First-principles data

Calculations on bcc Fe (Im-3m) with r²SCAN yield a spin moment of iron of 2.79 Bohr magnetons. As measured, Fe (Im-3m) has an ordered moment of 2.2 μB (bcc, for Fe, 0 K, neutron diffraction).